When rhombohedral calcium hexafluoroplatinate [R-3] is calculated with DFT (r2SCAN), the lattice parameter c is 14.87 Å. Measurements on it find a = 5.25, c = 14.78 Å (LiSbF6 type, powder).

We ran DFT (r2SCAN) on tetragonal SrZrPd2 [P4/mmm] (-0.5% biaxial strain in the (001) plane) (remark: doubtful: the k-mesh, or the interpolation on it, may be too coarse) and found that its lattice parameter c is 7.452 Å, its crystal density is 7.402 g/cm³ and its strain perpendicular to the (001) plane is 0.419 %.